HSEsol gives Ba2OTe (P4/nmm, tetragonal) a volume of the unit cell of 285.7 Å³ and a number of atoms in the cell of 8. r2SCAN+D3(BJ) predicts that tetragonal GeP (I4mm, tetragonal) has a volume of the unit cell of 70.04 Å³ and a number of formula units Z of 2. AM05 gives YPd6Al (P4/mmm, tetragonal) a volume of the unit cell of 123.6 Å³ and a number of atoms in the cell of 8. SevenNet-0 (machine-learned potential) gives BaIn2SiGe (I4mm, tetragonal) a volume of the unit cell (Z = 2) of 271.8 Å³ and a volume per atom of 27.18 Å³.